compound	space group	theory	result
Ca2CdAs2	#36	r²SCAN+rVV10	unit-cell volume 501.0 Å³; number of formula units Z 4
Sm2Zr2O5SeS	#129	r2SCAN	unit-cell volume 385.4 Å³; number of formula units Z 2
RuCoAl2	#123	r2SCAN	unit-cell volume 49.71 Å³; number of atoms in the cell 4
BaSrBeAs2	#8	PBEsol	unit-cell volume 552.4 Å³; number of formula units Z 4
β-brass (CuZn)	-	r²SCAN+rVV10	unit-cell volume 24.54 Å³; number of formula units Z 1
rock-salt lead telluride	-	WC	unit-cell volume 271.0 Å³; number of atoms in the cell 8
ScIrAl5	P4/mmm	r2SCAN	unit-cell volume 119.1 Å³; number of formula units Z 1
body-centered cubic palladium	-	LAK	unit-cell volume 32.90 Å³; number of atoms in the cell 2; volume per atom 16.45 Å³
Cd3Hg2Se5	#119	LDA	unit-cell volume 556.5 Å³; number of formula units Z 2
B1 indium nitride	-	PBE	unit-cell volume (8 atoms) 104.6 Å³
K3AuI	#11	r²SCAN+rVV10	unit-cell volume (10 atoms) 406.7 Å³; volume per atom 40.67 Å³
wolframite-type ScTaO4	P2/c	PBEsol	unit-cell volume (Z = 2) 139.2 Å³